Simulation summary

r2SCAN meta-GGA run on orthorhombic Zr-W-Mo compound ZrW₆Mo₅ [Immm] finished: volume of the unit cell (24 atoms) = 387.6 Å³
r2SCAN meta-GGA run on trigonal YZr₂N₃ (yttrium zirconium nitride) [P3̄m1] finished: unit cell volume = 76.61 Å³, number of formula units Z = 1, volume per atom = 12.77 Å³
rigid-ion Morse (force field) run on orthorhombic Ge1 O4 Sn1 [P2₁2₁2] finished: cell volume = 126.6 Å³, number of formula units Z = 2
DFT (PBEsol) run on tetragonal Br2 K3 Na1 O1 [I4mm] finished: unit cell volume = 410.3 Å³, number of atoms in the cell = 14
r²SCAN+rVV10 run on trigonal PdScTe₃ (palladium scandium telluride) [P3̄1c] finished: unit cell volume = 548.2 Å³, number of formula units Z = 4
r2SCAN meta-GGA run on monoclinic dibismuth trimolybdenum dodecaoxide [C2/c] finished: unit cell volume = 981.2 Å³, number of formula units Z = 4
DFT (PBEsol) run on orthorhombic copper diselenide finished: volume of the unit cell (6 atoms) = 113.5 Å³, volume per atom = 18.92 Å³
DFT (PBEsol) run on Ti2NbGeSi5 [C2] finished: cell volume V (18 atoms) = 256.9 Å³
r2SCAN meta-GGA run on Ta2TeO8 [C2/m] finished: cell volume V (Z = 2) = 321.2 Å³
DFT (PBEsol) run on rock-salt magnesium selenide [Fm3̄m] finished: cell volume V = 161.9 Å³, number of atoms in the cell = 8
r²SCAN+rVV10 run on Ti2CO2 [R-3m] finished: unit cell volume (hexagonal axes, Z = 3) = 165.2 Å³
r²SCAN+rVV10 run on K2CaMgSb2 [P-4m2] finished: cell volume V = 207.8 Å³, number of formula units Z = 1, volume per atom = 34.63 Å³
r2SCAN meta-GGA run on Sr2PdAs2 [Immm] finished: cell volume V (Z = 2) = 250.0 Å³, volume per atom = 25.00 Å³
r2SCAN meta-GGA run on tetragonal Pb₇Si (lead silicide) [P4̄m2] finished: unit cell volume = 310.2 Å³, number of formula units Z = 1
DFT (PBE) run on tetragonal Zr-Nb-Co compound ZrNb₂Co₉ [I4/mmm] finished: cell volume V (24 atoms) = 303.4 Å³, volume per atom = 12.64 Å³
HSE06 hybrid DFT run on tetragonal Be1 Si1 Te4 Tl2 [I4̄2m] finished: cell volume V (16 atoms) = 481.2 Å³, volume per atom = 30.08 Å³
DFT (PBEsol) run on rhombohedral As4 Ba3 Ca3 P2 [R32] finished: unit cell volume (hexagonal axes) = 1065 Å³, number of atoms in the cell = 36
rev-vdW-DF2 run on monoclinic HfSnTe₄ (hafnium tin telluride) [C2/m] finished: conventional cell volume (12 atoms) = 391.9 Å³
MACE-MPA-0+D3(BJ) (machine-learned potential) run on hexagonal trisodium antimonide finished: unit cell volume = 220.0 Å³, number of formula units Z = 2
r2SCAN meta-GGA run on orthorhombic Y₃Zn₉Si₂ (yttrium zinc silicide) [Immm] finished: cell volume V (28 atoms) = 485.2 Å³
DFT (PBEsol) run on tetragonal Ru-Rh compound Ru₄Rh [I4/m] finished: unit cell volume = 133.9 Å³, number of formula units Z = 2
HSEsol run on tetragonal NaAlHfO₄ (sodium aluminum hafnium oxide) [I4̄] finished: cell volume V (14 atoms) = 224.2 Å³
DFT-LDA run on TiSnS4 [Pc] finished: volume of the unit cell (Z = 2) = 221.7 Å³
r2SCAN meta-GGA run on orthorhombic Zn-Al compound ZnAl₃ [Cmmm] finished: cell volume V = 125.1 Å³, number of atoms in the cell = 8